Calculated properties

r2SCAN gives Ag2Sc2US6 in No. 12 an electron density of states mass of 13 m_e, an effective density of conduction states at 300 K of 1.2e+21 per cm³, a distance to the next conduction band of its spin of 0.13 eV, a hole mass of 37 m_e, a hole density of states mass of 14 m_e and an effective density of valence states at 300 K of 1.4e+21 per cm³.
r2SCAN+rVV10 gives K2Ce2NpS6 in C2/m an electron density of states mass of 16 m_e, an effective density of conduction states at 300 K of 1.5e+21 per cm³, a distance to the next conduction band of its spin of 0.00 eV, a distance to the conduction bottom of the other spin of 0.70 eV, a hole mass of 27 m_e and a hole density of states mass of 10 m_e.
r2SCAN+rVV10 gives BeSeO4·4H2O in No. 64 an electron density of states mass of 0.68 m_e, an effective density of conduction states at 300 K of 1.4e+19 per cm³, a distance to the next conduction band of 0.71 eV, a hole mass of 5.5 m_e, a hole density of states mass of 8.4 m_e and an effective density of valence states at 300 K of 6.2e+20 per cm³.
r2SCAN+rVV10 predicts that Tl3U2PuTe6 in C2/m has an electron density of states mass of 6.9 m_e, an effective density of conduction states at 300 K of 4.5e+20 per cm³, a distance to the next conduction band of its spin of 0.04 eV, a hole mass of 1.0 m_e, a hole density of states mass of 3.5 m_e and an effective density of valence states at 300 K of 1.6e+20 per cm³.